Simulation summary

Au<sub>2</sub>ZnSnTe<sub>4</sub> in I-42m, no. 121 | GGA-PBEsol | unit-cell volume (Z = 2) 494.5 Å³
Ba<sub>4</sub>YSbS<sub>8</sub> in Cmmm, no. 65 | r2SCAN meta-GGA | cell volume (Z = 2) 806.8 Å³
Mn<sub>7</sub>Se<sub>8</sub> in C2/m, no. 12 | GGA-PBEsol | unit-cell volume (Z = 2) 529.2 Å³
CdGa<sub>4</sub>Sb<sub>4</sub>Se in R3m, no. 160 | HISS | cell volume (hexagonal axes) 851.0 Å³ | number of atoms in the cell 30
SrCu<sub>9</sub>Zn<sub>2</sub> in I4<sub>1</sub>/amd, no. 141 | GGA-PBEsol | unit-cell volume 661.9 Å³ | number of atoms in the cell 48
RhCo in R-3m, no. 166 | GGA-PBEsol | unit-cell volume (hexagonal axes) 74.04 Å³ | number of formula units Z 3 | volume per atom 12.34 Å³
YAuO<sub>2</sub> in R-3m, no. 166 | SevenNet-0 (machine-learned potential) | unit-cell volume (hexagonal axes) 205.0 Å³ | number of atoms in the cell 12
GeHfO4 in Amm2 | GGA-PBEsol | unit cell volume 564.1 Å³ | number of formula units Z 4 | volume per atom 23.51 Å³